Calculated properties

Compound, Space group, Method, Remark, Result
rhombohedral La2MnNiO6, No. 148, mBEEF, -, "unit cell volume (hexagonal axes, Z = 3) 348.8 Å³"
BaCu2Ga, No. 166, SevenNet-l3i5 (machine-learned potential), -, "volume of the unit cell (hexagonal axes, 12 atoms) 276.6 Å³"
CaInO2, No. 166, r2SCAN, -, unit cell volume (hexagonal axes) 171.1 Å³; number of atoms in the cell 12; volume per atom 14.26 Å³
Ag7Cu, No. 225, PBEsol, -, cell volume V (32 atoms) 513.5 Å³
schneiderhöhnite (As5Fe4O13), -, MACE-MPA-0 (machine-learned potential), not the ground state, cell volume 654.8 Å³; number of atoms in the cell 44
Cs2RuCl2Br4, I4/mmm, PBEsol, -, volume of the unit cell 563.9 Å³; number of atoms in the cell 18
NiRuSi4, No. 166, revPBE, -, "unit cell volume (hexagonal axes, Z = 3) 262.8 Å³"
Ta8Zn, No. 139, r2SCAN, -, unit-cell volume (Z = 2) 317.0 Å³; volume per atom 17.61 Å³
Rh4Ru, No. 12, r2SCAN, -, unit cell volume (Z = 2) 136.7 Å³; volume per atom 13.67 Å³
Co2Se3, No. 167, r2SCAN, -, "unit cell volume (hexagonal axes, 30 atoms) 495.9 Å³; volume per atom 16.53 Å³"
Al2WZn, No. 139, MACE-MPA-0 (machine-learned potential), -, volume of the unit cell 114.5 Å³; number of atoms in the cell 8; volume per atom 14.32 Å³
YHg2, P6/mmm, LDA, -, unit cell volume 66.74 Å³; number of atoms in the cell 3; volume per atom 22.25 Å³
Mn3Nb2Ru3, No. 65, PET-OMat-S (machine-learned potential), -, unit cell volume (16 atoms) 232.2 Å³; volume per atom 14.51 Å³
GdAu4Si2, P42/mmc, PBE+U, -, conventional cell volume (28 atoms) 524.7 Å³
Ag2Ru2Zr3, No. 139, r2SCAN, -, unit-cell volume 255.1 Å³; number of formula units Z 2
Ag2BeS4Sn, No. 82, r2SCAN+rVV10, -, cell volume (Z = 2) 334.9 Å³
Hf3NbO8, No. 115, MACE-MPA-0 (machine-learned potential), -, cell volume V (Z = 1) 134.2 Å³
Co2Fe2NiPd3, No. 10, PBE, -, unit-cell volume 104.1 Å³; number of formula units Z 1
antiperovskite Mn3NZn, -, r2SCAN, -, cell volume V 61.25 Å³; number of formula units Z 1
RuSi3W2, No. 1, r2SCAN, -, unit cell volume (72 atoms) 1001 Å³
B2F2HgO3, No. 8, r2SCAN+rVV10, -, unit cell volume (Z = 2) 163.7 Å³
BiCdSb, No. 1, r2SCAN+rVV10, -, unit cell volume 173.3 Å³; number of formula units Z 2; volume per atom 28.89 Å³
Sr3Yb2F10, I4/mmm, r2SCAN, -, unit cell volume (30 atoms) 460.8 Å³
AsF8Ta, No. 11, r2SCAN+D4, -, cell volume V 298.4 Å³; number of atoms in the cell 20
Li2PtGa, F-43m, PBE, -, unit cell volume (Z = 4) 223.5 Å³; volume per atom 13.97 Å³
HfPdTe2, No. 156, r2SCAN+rVV10, -, unit cell volume 111.0 Å³; number of atoms in the cell 4
CNp2, No. 166, r2SCAN+rVV10, -, "cell volume V (hexagonal axes, 9 atoms) 137.4 Å³; volume per atom 15.27 Å³"
GeO8SiSn2, No. 44, PBEsol, -, conventional cell volume 249.8 Å³; number of formula units Z 2
S4Sc4SeTe, No. 12, rev-vdW-DF2, -, cell volume 468.3 Å³; number of formula units Z 2; volume per atom 23.41 Å³
Rb2GdP2S7, C2, r2SCAN+rVV10, -, unit cell volume (48 atoms) 1306 Å³
Mn2NpSi2, No. 123, PET-OMat-S (machine-learned potential), -, volume of the conventional unit cell 151.1 Å³; number of formula units Z 2; volume per atom 15.11 Å³
F5LiV, No. 15, r2SCAN+U, -, volume of the conventional unit cell (28 atoms) 342.7 Å³